KMgAs (P4/nmm), (100) surface, 6.9 Å film by PET-OMat-S+D3(BJ) (machine-learned potential) → surface energy γ 0.72 J m⁻²
tetragonal V2ZrH3 (P4/nmm, no. 129) by r2SCAN (remark: the magnetic order is undecided) → max. atomic moment 0.77 μ_B, magnetization 0.15 T, absolute DOS spin polarization at EF 9 %
rock-salt ScN (Fm-3m), (110) surface, 6.4 Å film by PET-OMAD-S (machine-learned potential) → surface energy γ 2.72 J m⁻²
tetragonal beryllium imide (BeNH) (P4/nmm, no. 129) by HSE06 → theoretical minimum direct band gap 4.68 eV
Sb2S3 (C2/m), sheet, 1 layer by PBE+D3(BJ) → cleavage energy 0.31 J m⁻²
rhombohedral InCsO2 (R-3m, no. 166) by r2SCANh → theoretical minimum direct band gap 3.59 eV, volumetric mass density 6.90 g/cm^3, energy relative to competing phases 51 meV per atom
β1-trinickel silicide by PBE (remark: doubtful) → average DOS within approximately ±0.2 eV of the Fermi level 0.485 states/eV per atom
tetragonal niobyl arsenate (NbAsO5) (P4/nmm, no. 129), molybdenum substituting for arsenic (MoAs), site fraction 1/4 by r2SCAN (remark: doubtful) → substitutional energy -1.80 eV
trigonal WSc2Ba3O9 (P-3m1, no. 164) by HSE06 → magnetic moment 0.00 μB per atom
tetragonal BiGaPd5 (P4/mmm, no. 123) by r2SCAN → ΔEf -0.38 eV per atom
GaAlPSb (Pmm2) by PBEsol → Voigt–Reuss–Hill shear modulus 37.26 GPa, polycrystalline Young's modulus (Hill) 94.13 GPa, polycrystalline Poisson's ratio ν (Hill average) 0.263, Vickers hardness (empirical model) 5.627 GPa, longitudinal acoustic velocity (polycrystalline average) 5.212 km s⁻¹
orthorhombic In2PtLu (Cmcm, no. 63) by r2SCAN → magnetic moment 0.00 μB per atom
monoclinic P2NBrCl6 (C2/c, no. 15) by r2SCAN+D4 → volumetric mass density 2.16 g/cm^3, energy relative to competing phases 13 meV per atom
orthorhombic BeHf (Cmmm, no. 65) by PBE → average DOS within approximately ±0.4 eV of the Fermi level 0.301 states/eV per atom
trigonal Na3KTe2O6 (P-3, no. 147) by PBEsol → εs 12.5
rock-salt carborundum by PBEsol → ΔEf 0.38 eV per atom; vs observed: SiC (phase not stated): formation enthalpy -65.3 kJ/mol (298 K)